DFT results

Within r²SCAN, MnPt6Ga (P4/mmm) is found to have a nearest-neighbour Pt–Ga distance of 2.76 Å, a shortest Pt–Pt distance of 2.76 Å and a nearest-neighbour Mn–Pt distance of 2.77 Å.
Within r2SCAN+rVV10, B2 InTe is found to have a nearest-neighbour In–Te distance of 3.32 Å.
La₃ZnO (Pm3̄m, no. 221) was studied in r2SCAN+rVV10, where its nearest-neighbour La–O distance equals 2.50 Å and its nearest-neighbour La–Zn distance equals 3.53 Å.
Within r2SCAN+rVV10, C₁₃H₁₀BrClN₂PdS (P1̄, no. 2) is found to have a nearest-neighbour N–Pd distance of 1.98 Å and a nearest-neighbour Pd–Br distance of 2.43 Å.
Within r2SCAN+rVV10, LiTl₂Cl₃ (Pnma, no. 62) is found to have a nearest-neighbour Li–Cl distance of 2.35 Å and a nearest-neighbour Tl–Cl distance of 3.07 Å.
Within r²SCAN, Sr₂ZnGa₄Ge₃ (P4̄m2, no. 115) is found to have a nearest-neighbour Ga–Ge distance of 2.54 Å, a nearest-neighbour Zn–Ga distance of 2.62 Å and a nearest-neighbour Sr–Zn distance of 3.36 Å.
Within r²SCAN, Sm₃CoGaS₇ (P6₃, no. 173) is found to have a nearest-neighbour Ga–S distance of 2.24 Å, a nearest-neighbour Co–S distance of 2.45 Å and a nearest-neighbour Sm–S distance of 2.80 Å.
Within r2SCAN+rVV10, La₃SnO (Imm2, no. 44) is found to have a nearest-neighbour La–O distance of 2.39 Å and a nearest-neighbour La–Sn distance of 3.33 Å.
K6AtCl5 (C2/m) was studied in r2SCAN+rVV10, where its nearest-neighbour K–Cl distance equals 3.01 Å and its nearest-neighbour K–At distance equals 3.40 Å.
Within r²SCAN, BaGaGeH (P3m1) is found to have a nearest-neighbour Ga–H distance of 1.72 Å, a nearest-neighbour Ga–Ge distance of 2.55 Å and a nearest-neighbour Ba–H distance of 2.58 Å.
Li₄TlBiO₆ (C2, no. 5) was studied in r²SCAN, where its nearest-neighbour Bi–O distance equals 2.10 Å, its nearest-neighbour Li–O distance equals 2.10 Å and its nearest-neighbour Tl–O distance equals 2.26 Å.
C₁₀H₈CdN₂O₄S (P4̄2₁m, no. 113) was studied in r2SCAN+rVV10, where its nearest-neighbour H–C distance equals 1.08 Å, its nearest-neighbour N–C distance equals 1.34 Å, its shortest C–C distance equals 1.38 Å, its nearest-neighbour O–S distance equals 1.48 Å and its nearest-neighbour Cd–O distance equals 2.28 Å.
NiB₂O₄ (C2/c, no. 15) was studied in r2SCAN+U, where its nearest-neighbour B–O distance equals 1.44 Å and its nearest-neighbour Ni–O distance equals 2.04 Å.
SrY2Ir9 (R-3m) was studied in r²SCAN, where its shortest Ir–Ir distance equals 2.62 Å, its nearest-neighbour Y–Ir distance equals 3.05 Å and its nearest-neighbour Sr–Ir distance equals 3.08 Å.
CaZrP (P4/nmm, no. 129) was studied in r²SCAN, where its nearest-neighbour Zr–P distance equals 2.84 Å and its nearest-neighbour Ca–P distance equals 3.03 Å.
Within r²SCAN, Ca2MgNi4Ge3 (P-4m2) is found to have a nearest-neighbour Ni–Ge distance of 2.34 Å, a nearest-neighbour Mg–Ni distance of 2.48 Å and a nearest-neighbour Ca–Ni distance of 3.11 Å.
LaNpN2Te (Cmcm) was studied in r²SCAN, where its nearest-neighbour Np–N distance equals 2.15 Å, its nearest-neighbour La–N distance equals 2.51 Å and its nearest-neighbour La–Te distance equals 3.38 Å.
Within r2SCAN+U, CsTl2Cu2F7 (I4/mmm) is found to have a nearest-neighbour Cu–F distance of 1.86 Å, a nearest-neighbour Tl–F distance of 2.82 Å and a nearest-neighbour Cs–F distance of 2.97 Å.
C₁₀H₁₀K₂O₈S₂ (P2₁/c, no. 14) was studied in r2SCAN+rVV10, where its nearest-neighbour H–O distance equals 0.97 Å, its nearest-neighbour H–C distance equals 1.08 Å, its shortest C–C distance equals 1.37 Å, its nearest-neighbour O–S distance equals 1.46 Å and its nearest-neighbour K–O distance equals 2.63 Å.
Within r2SCAN+U, MgNiTiO(PO4)2 (Pnma) is found to have a nearest-neighbour P–O distance of 1.53 Å, a nearest-neighbour Ti–O distance of 1.81 Å, a nearest-neighbour Mg–O distance of 1.98 Å and a nearest-neighbour Ni–O distance of 2.04 Å.
Within r2SCAN+U, Rb₂BaCr₃F₁₂ (R3̄m, no. 166) is found to have a nearest-neighbour Cr–F distance of 1.91 Å, a nearest-neighbour Ba–F distance of 2.66 Å and a nearest-neighbour Rb–F distance of 2.73 Å.
Within r²SCAN, Hf2FeCu (Fm-3m) is found to have a nearest-neighbour Hf–Cu distance of 2.76 Å and a nearest-neighbour Hf–Fe distance of 2.76 Å.
AgSnBi (R3̄m, no. 166) was studied in r2SCAN+rVV10, where its nearest-neighbour Ag–Sn distance equals 2.76 Å and its nearest-neighbour Ag–Bi distance equals 3.00 Å.
Within r2SCAN+U, AgNiF4 (Cmmm) is found to have a nearest-neighbour Ni–F distance of 1.92 Å and a nearest-neighbour Ag–F distance of 2.11 Å.
Ni₃IrSb₈ (P2/m, no. 10) was studied in r²SCAN, where its nearest-neighbour Ni–Sb distance equals 2.54 Å and its nearest-neighbour Ir–Sb distance equals 2.63 Å.
YNi₂Sn (Fm3̄m, no. 225) was studied in r²SCAN, where its nearest-neighbour Ni–Sn distance equals 2.79 Å and its nearest-neighbour Y–Ni distance equals 2.79 Å.
Li₃BiO₄ (P4₂/mnm, no. 136) was studied in r²SCAN, where its nearest-neighbour Bi–O distance equals 2.03 Å and its nearest-neighbour Li–O distance equals 2.05 Å.
Within r²SCAN, Ti₂Co₂Ag (P4/mbm, no. 127) is found to have a nearest-neighbour Ti–Co distance of 2.49 Å and a nearest-neighbour Co–Ag distance of 2.71 Å.
Within r2SCAN+rVV10, N₃S₄O₂F (P2₁/c, no. 14) is found to have a nearest-neighbour S–O distance of 1.42 Å, a nearest-neighbour N–S distance of 1.56 Å and a nearest-neighbour S–F distance of 1.58 Å.
Sc4RuPd3 (P4/mmm) was studied in r²SCAN, where its nearest-neighbour Sc–Ru distance equals 2.77 Å and its nearest-neighbour Sc–Pd distance equals 2.83 Å.
Li₂UMo₂O₁₀ (P1̄, no. 2) was studied in r²SCAN, where its nearest-neighbour Mo–O distance equals 1.74 Å, its nearest-neighbour U–O distance equals 1.81 Å and its nearest-neighbour Li–O distance equals 2.00 Å.
Sr₅Co (Pnma, no. 62) was studied in r²SCAN, where its nearest-neighbour Sr–Co distance equals 3.19 Å.